First-principles data

r²SCAN predicts that FrCuF5 (space group Immm) (remark: without LO-TO splitting) has a highest-frequency Γ mode without LO–TO splitting of 658 1/cm.